O9 Sc1 Sr3 Ti2 (P-3m1) by r2SCAN meta-GGA => volume of the conventional unit cell 188.1 Å³, number of atoms in the cell 15
K2 O1 (C2/m) by r2SCAN meta-GGA => volume of the conventional unit cell (Z = 12) 889.6 Å³